Formula	Space group	Functional	Calculated whole band gap of the insulating spin [eV]
Eu4NaS5	I4/m	r2SCAN+rVV10	2.87
CrGeO4	Cmmm	r2SCAN+U	2.71